Simulation summary

* ErAgS2 [I41md], electrons: r2SCAN + SOC highest power factor over relaxation time (300 K) 8.4 ×10¹⁰ W/(m K² s), highest power factor over relaxation time (600 K) 25 ×10¹⁰ W/(m K² s), highest power factor over relaxation time (900 K) 46 ×10¹⁰ W/(m K² s)
* Sr2ScO3 [I4mm, no. 107]: r²SCAN bulk modulus 84 GPa